First-principles data

SrB₃C₃ clathrate
functional: DFT-r2SCAN
calculated density: 4.48 g/cm3
cohesive energy of the solid: 6.14 eV per atom
electronic density of states at the Fermi level N(EF): 0.13 per eV per atom

Sb₂IBrF₄ in Pm
functional: HSE06 with spin-orbit coupling
CBM spin splitting (HSE06): 271 meV
HSE06+SOC band gap: 3.76 eV
fraction of the valence-band-edge spin texture along a single axis (HSE06): 87 %
HSE06 spin-splitting energy ΔE at the VBM: 80 meV
αR (VBM, HSE06): 0.24 eV Å
HSE06 lowest direct band gap minus fundamental band gap, both including spin–orbit coupling: 0.16 eV